Simulation summary

wurtzite-derived Mg2SbN3 [Cmc21], (100) surface
functional: r2SCAN+rVV10
surface EA (semi-local DFT): 2.89 eV
surface ionisation potential from a semi-local functional: 5.01 eV

Cd2OS [Cmc2_1, #36]
functional: r2SCAN + SOC
valence-band spin splitting Δv: 17 meV
conduction-electron spin splitting: 0.00 meV

ordered SnSe1.5S0.5 [C2, #5]
functional: PET-OMat-S+D3(BJ) (machine-learned potential)
remark: doubtful: it relaxed to a cell whose proportions differ from the given one's by over 8%
Hill shear modulus: 12.89 GPa
VRH-averaged elastic modulus E: 31.62 GPa
maximum zone-centre phonon frequency ω_max of the modelled cell: 315.0 cm⁻¹
enthalpy of mixing ΔH_mix from the I-42d end members SnSe2 and SnS2: 2.601 meV atom⁻¹
polycrystalline Poisson's ratio ν (Hill average): 0.226
isotropic aggregate VP: 2.737 km s⁻¹

C20H10F2N2O2 [P-1, #2], F-site S
functional: r2SCAN+rVV10 with HSE06 band edges
number of unpaired electrons in the 0 charge state: 1
number of unpaired electrons in the -1 charge state: 0.00